1. Sr2CaMnO6 (strontium calcium manganese oxide) in Pm: r2SCAN+U cell volume (Z = 2) 267.8 Å³, volume per atom 13.39 Å³
2. CsCl-type HfRu: PET-OMat-S (machine-learned potential) cell volume (2 atoms) 34.09 Å³
3. Sc-Ag-Al-Sn compound ScAgAlSn in Pmmm: SevenNet-l3i5 (machine-learned potential) volume of the unit cell 79.86 Å³, number of formula units Z 1
4. CsRbV2N4 (cesium rubidium vanadium nitride) in F-43m: BEEF-vdW unit cell volume (32 atoms) 588.7 Å³
5. Mn-Co-In compound Mn2CoIn in P4mm: DFT-HSE06 (remark: doubtful: it relaxed to a cell whose proportions differ from the given one's by over 8%) unit cell volume 67.98 Å³, number of atoms in the cell 4, volume per atom 16.99 Å³
6. La-Pd-Zn compound La4PdZn in P4/mcc: DFT-r2SCAN unit cell volume 363.5 Å³, number of formula units Z 2
7. Rh2O3(III)-type indium sesquioxide: DFT-r2SCAN volume of the unit cell (Z = 8) 501.4 Å³
8. Zr4Zn12H (zirconium zinc hydride) in C2/m: DFT-r2SCAN unit cell volume 517.8 Å³, number of atoms in the cell 34